[DFT (r2SCAN)] Sr3SnOS4 [Pnma]: average volume per atom = 26.9 Å³/atom
[DFT-PBEsol] Ba2CoCuN [P4/mmm], on the lattice of Ba2CoAuN: K_0 = 58 GPa
[DFT (r2SCAN)] NbO2 [P2_1/c]: avg. Bader charge (Nb) = 2.46 e, avg. Bader charge (O) = -1.23 e
[DFT (r2SCAN)] Y2IrAg [Fm-3m]: stiffness matrix element C11 = 150 GPa, stiffness matrix element C12 = 82.6 GPa, stiffness matrix element C44 = 34.6 GPa
[DFT (r2SCAN)] Sr3CuAg2 [Pnma]: density of states at the Fermi level = 0.49 per eV per atom
[DFT (r2SCAN)] Ni2RhCu5 [Pbam]: ρ × λ (worst axis) = 16.4 ×10⁻¹⁶ Ω m²
[DFT (r2SCAN)] Ni2Sb3Te [Pm], 121Sb Mössbauer spectrum: average isomer shift relative to InSb = -1.30 mm/s
[DFT (r2SCAN)] PuIr2Si2 [P4/nmm]: average volume of plutonium atoms by Bader partitioning = 18.9 Å^3, average volume of iridium atoms by Bader partitioning = 22.3 Å^3, average volume of silicon atoms by Bader partitioning = 10.3 Å^3
[r²SCAN+rVV10] Li5Ir4F [P2/m]: E_form = -0.64 eV atom⁻¹
[DFT (r2SCAN)] Cs2LaPu3O12 [C2/m]: b-axis hole effective mass = 4.9 m_0, valence-band hole effective mass at an angle of 3° to a = 5.9 m_0
[r²SCAN+U] MgNiO3 [R-3], temperature: 600 K: lattice thermal conductivity = 11 W/(m K), isotopically pure κ_ph = 11 W/(m K), lattice thermal conductivity at a grain size of 100 nm = 7.9 W/(m K), lattice thermal diffusivity (D_lat) = 2.8 mm²/s, heat capacity at constant volume (C_v) = 4.03 MJ/(m³ K), heat-capacity-weighted phonon–phonon linewidth in per cent of frequency = 1.7
[DFT (r2SCAN)] Y2ScN3 [P-3m1]: stiffness matrix element C11 = 357 GPa, stiffness matrix element C12 = 95.2 GPa, stiffness matrix element C13 = 86.7 GPa, stiffness matrix element C33 = 374 GPa, stiffness matrix element C44 = 134 GPa, stiffness matrix element C14 = -9.6 GPa